At the MACE-MPA-0 (machine-learned potential) level, Ba2LuNbO6 (Fm-3m) shows a unit cell volume (40 atoms) of 604.1 Å³.

According to r2SCAN meta-GGA, Tb2OS2 (P21/c) has a unit cell volume (Z = 4) of 390.2 Å³ and a volume per atom of 19.51 Å³.

According to DFT (PBEsol), PdZnSb2 (P-3m1) has a unit cell volume (4 atoms) of 84.20 Å³ and a volume per atom of 21.05 Å³.

According to PET-OMat-S (machine-learned potential), InGa6Sb4As3 (R3m) has a unit cell volume (hexagonal axes) of 1186 Å³ and a number of atoms in the cell of 42.

According to PBE0, TmAu2 (I4/mmm) has a unit cell volume of 120.5 Å³ and a number of formula units Z of 2.

According to PBE+U, NaYCr2O6 (Pmn21) has a unit cell volume (20 atoms) of 214.6 Å³.

According to r²SCAN+SOC, Nb4TaMo3 (P4/mmm) has a unit cell volume of 136.0 Å³, a number of atoms in the cell of 8 and a volume per atom of 17.01 Å³.

According to PET-OMat-S (machine-learned potential), Y2ScPt6Pd3 (C2/m) has a unit cell volume (Z = 2) of 408.5 Å³.

At the r²SCAN+rVV10 level, ScIn3Se6 (R3m) shows a unit cell volume (hexagonal axes, Z = 3) of 806.7 Å³.

At the DFT (PBEsol) level, B2 CoSi shows a unit cell volume of 20.88 Å³ and a number of atoms in the cell of 2.

At the r2SCAN meta-GGA level, Rb2CrO4 (P-3m1) shows a unit cell volume (14 atoms) of 272.2 Å³ and a volume per atom of 19.44 Å³.

At the PBE+D4+U level, Zn3S2Se (I-4m2) shows a unit cell volume of 235.8 Å³ and a number of atoms in the cell of 12.

At the r2SCAN meta-GGA level, Si8CGe7 (Amm2) shows a unit cell volume of 628.2 Å³, a number of atoms in the cell of 32 and a volume per atom of 19.63 Å³.

According to SevenNet-l3i5 (machine-learned potential), PbCd2S3 (Imm2) has a unit cell volume of 350.3 Å³ and a number of atoms in the cell of 12.

At the SevenNet-l3i5 (machine-learned potential) level, Ga2LuAlO6 (R3) shows a unit cell volume (hexagonal axes, Z = 3) of 312.9 Å³.

According to r2SCAN meta-GGA, Ti3N (Cmmm) has a unit cell volume of 109.6 Å³, a number of atoms in the cell of 8 and a volume per atom of 13.69 Å³.